Simulation summary

K2Rh4P3 [I4/mmm]
functional: r²SCAN
volume of the conventional unit cell: 403.6 Å³
number of formula units Z: 2
volume per atom: 22.42 Å³

SrAu4Sb [F-43m]
functional: PBEsol
volume of the conventional unit cell: 503.1 Å³
number of atoms in the cell: 24